η-TiNi<sub>3</sub>, rich: Ni | r2SCAN | surface energy of the most stable facet and termination in the Ni-rich limit 2.39 J m⁻² | work function of the most stable termination of the lowest-energy surface in the Ni-rich limit 5.07 eV